DFT results

[r2SCAN] Heusler Co2MnGa (Fm-3m), dilute Sn solute (remark: it replaces Ga; with a chemical potential of -0.43 eV for the replaced atom): heat of solution from its element = 0.20 eV
[r2SCAN] tetragonal calcium palladium phosphide CaPd2P2 (I4/mmm, tetragonal), dilute Al impurity (remark: it replaces P; with a chemical potential of -0.46 eV for the replaced atom): heat of solution from its element = -0.32 eV
[r2SCAN] tetragonal aluminum titanium nitride AlTiN2 (P4/mmm, tetragonal), dilute Pd impurity (remark: it replaces Al; with a chemical potential of -2.23 eV for the replaced atom): heat of solution from its element = 0.61 eV
[r2SCAN] hexagonal ruthenium boride Ru2B3 (P63/mmc, hexagonal), dilute Cu impurity (remark: it replaces Ru; with a chemical potential of -0.76 eV for the replaced atom): heat of solution from its element = 2.08 eV
[r2SCAN] NiBi (Cmcm), dilute Cu solute (remark: it replaces Ni; with a chemical potential of 0.0 eV for the replaced atom): heat of solution from its element = 0.10 eV
[r2SCAN] tetragonal NbAs (niobium monoarsenide) (I41md, tetragonal), dilute W impurity (remark: it replaces Nb; with a chemical potential of -1.35 eV for the replaced atom): heat of solution from its element = 0.38 eV
[r2SCAN] cubic cobalt nickel silicide CoNi3Si8 (Pm-3m, cubic), dilute Zr impurity (remark: it replaces Si; with a chemical potential of -0.21 eV for the replaced atom): heat of solution from its element = 0.46 eV
[r2SCAN+rVV10] CaAuBi (F-43m), dilute Mn solute (remark: it replaces Ca; with a chemical potential of -2.34 eV for the replaced atom): heat of solution from its element = 0.06 eV
[r2SCAN] hexagonal intermetallic CaZn2 (P63/mmc, hexagonal), dilute Mn impurity (remark: it replaces Zn; with a chemical potential of -0.34 eV for the replaced atom): heat of solution from its element = 0.17 eV
[r2SCAN] tetragonal intermetallic Cu3Ag (P4/mmm, tetragonal), dilute Mn impurity (remark: it replaces Ag; with a chemical potential of 0.0 eV for the replaced atom): heat of solution from its element = -0.18 eV
[r2SCAN] hexagonal intermetallic Zr6CoGa2 (P-62m, hexagonal), dilute Si impurity (remark: it replaces Ga; with a chemical potential of -1.59 eV for the replaced atom): heat of solution from its element = -2.19 eV
[r2SCAN] cubic intermetallic La5Ru3Al2 (I213, cubic), dilute Mn impurity (remark: it replaces Al; with a chemical potential of -1.09 eV for the replaced atom): heat of solution from its element = 0.09 eV
[r2SCAN] C54 titanium disilicide (Fddd, orthorhombic), dilute Fe impurity (remark: it replaces Ti; with a chemical potential of -1.59 eV for the replaced atom): heat of solution from its element = 0.36 eV
[r2SCAN] cubic ordered Hf0.125Ti0.875N (Fm-3m, cubic), dilute Au impurity (remark: it replaces N; with a chemical potential of -2.92 eV for the replaced atom): heat of solution from its element = 4.19 eV
[r2SCAN] orthorhombic vanadium iridium boride V2IrB2 (Pnnm, orthorhombic), dilute Mg impurity (remark: it replaces V; with a chemical potential of -1.17 eV for the replaced atom): heat of solution from its element = 0.34 eV
[r2SCAN] ErCu4Al8 (I4/mmm), dilute Sn solute (remark: it replaces Al; with a chemical potential of -0.06 eV for the replaced atom): heat of solution from its element = 1.22 eV
[r2SCAN] Nb (Im-3m), dilute Ru solute (remark: it replaces Nb): heat of solution from its element = -1.08 eV, heat of solution at saturation = 0.09 eV, change of volume = -5.7 Å³ per solute atom, strongest binding with a neighbouring vacancy = 0.28 eV